{"formula": "V3Al2C", "sg": "P4132", "xc": "r²SCAN", "volume [Å³ per atom]": 12.2}